Compound, Space group, Theory, Result
PtCu5, #12, r2SCAN, Pt 5d PDOS per atom integrated over occupied states 9.3; EF-referenced center of mass of the occupied Pt 5d partial DOS -3.36 eV; Cu 3d PDOS per atom integrated over occupied states 9.8; EF-referenced center of mass of the occupied Cu 3d partial DOS -2.78 eV
Ca2MgGa3Al4, #115, r2SCAN, Ga 4s PDOS per atom integrated over occupied states 1.1; EF-referenced center of mass of the occupied Ga 4s partial DOS -7.19 eV; Ga 4p PDOS per atom integrated over occupied states 2.7; EF-referenced center of mass of the occupied Ga 4p partial DOS -3.26 eV; Al 3p PDOS per atom integrated over occupied states 2.4; EF-referenced center of mass of the occupied Al 3p partial DOS -3.35 eV
PdPt14Ga, #38, r2SCAN, Ga 4p PDOS per atom integrated over occupied states 2.2; EF-referenced center of mass of the occupied Ga 4p partial DOS -4.83 eV
Ru(Se2O5)(SeO4), #9, r2SCAN, Ru 4d PDOS per atom integrated over occupied states 5.9; VBM-referenced center of mass of the occupied Ru 4d partial DOS -3.40 eV; Se 4p PDOS per atom integrated over occupied states 1.8; VBM-referenced center of mass of the occupied Se 4p partial DOS -6.00 eV; O 2p PDOS per atom integrated over occupied states 4.7; VBM-referenced center of mass of the occupied O 2p partial DOS -3.75 eV
Ba2AuZnSn2, P-6m2, r2SCAN, Ba 5p PDOS per atom integrated over occupied states 6.0; EF-referenced center of mass of the occupied Ba 5p partial DOS -13.60 eV; Au 5d PDOS per atom integrated over occupied states 9.7; EF-referenced center of mass of the occupied Au 5d partial DOS -4.40 eV; Zn 3d PDOS per atom integrated over occupied states 10; EF-referenced center of mass of the occupied Zn 3d partial DOS -7.18 eV
Sr4AsS2Cl, #139, r2SCAN+rVV10, As 4s PDOS per atom integrated over occupied states 1.7; VBM-referenced center of mass of the occupied As 4s partial DOS -8.89 eV; As 4p PDOS per atom integrated over occupied states 5.0; VBM-referenced center of mass of the occupied As 4p partial DOS -0.73 eV; S 3p PDOS per atom integrated over occupied states 5.4; VBM-referenced center of mass of the occupied S 3p partial DOS -2.46 eV
La2Pd4GaSi3, P-4m2, r2SCAN, Ga 4s PDOS per atom integrated over occupied states 1.2; EF-referenced center of mass of the occupied Ga 4s partial DOS -6.57 eV; Ga 4p PDOS per atom integrated over occupied states 2.1; EF-referenced center of mass of the occupied Ga 4p partial DOS -3.10 eV; Si 3p PDOS per atom integrated over occupied states 2.8; EF-referenced center of mass of the occupied Si 3p partial DOS -3.13 eV
Pd4In, C2/m, r2SCAN, Pd 4d PDOS per atom integrated over occupied states 9.4; EF-referenced center of mass of the occupied Pd 4d partial DOS -2.44 eV; In 5s PDOS per atom integrated over occupied states 1.1; EF-referenced center of mass of the occupied In 5s partial DOS -6.25 eV; In 5p PDOS per atom integrated over occupied states 1.9; EF-referenced center of mass of the occupied In 5p partial DOS -3.55 eV